compound	symmetry	method	total spin moment per formula unit [μB]
Zr3Si (zirconium silicide)	#223	r2SCAN	0.7